DFT results

| compound | symmetry | functional | result |
|---|---|---|---|
| rock-salt ScP | Fm-3m | r2SCAN | plasma frequency 2.7 eV; Fermi velocity v_F (rms) 0.72 ×10⁶ m/s; logarithmic average phonon frequency ω_log 32 meV; Allen–Dynes root-mean-square phonon frequency ω_2 35 meV; Eliashberg function moment 2∫ω α²F(ω) dω 130 meV²; energy below which phonons contribute 50% of the EPC constant λ 37 meV |
| YSn2 | Cmcm | PBEsol + spin-orbit coupling | plasma frequency 4.9 eV; Fermi velocity v_F (rms) 0.72 ×10⁶ m/s; spin-summed Fermi-level DOS 0.45 per eV per atom; EPC constant λ 0.41; transport e-ph coupling strength (λ_tr) 0.43; median phonon energy weighted by α_tr²F(ω)/ω 13 meV |
| SrPt4Ge12 | Im-3 | r2SCAN | plasma frequency 3.5 eV; Fermi velocity v_F (rms) 0.42 ×10⁶ m/s; logarithmic average phonon frequency ω_log 11 meV; Allen–Dynes root-mean-square phonon frequency ω_2 16 meV; Eliashberg function moment 2∫ω α²F(ω) dω 250 meV²; energy below which phonons contribute 50% of the EPC constant λ 13 meV |
| L21 TmCu2In | - | r2SCAN | plasma frequency 5.2 eV; Fermi velocity v_F (rms) 0.72 ×10⁶ m/s; logarithmic average phonon frequency ω_log 11 meV; Allen–Dynes root-mean-square phonon frequency ω_2 13 meV; Eliashberg function moment 2∫ω α²F(ω) dω 58 meV²; energy below which phonons contribute 50% of the EPC constant λ 11 meV |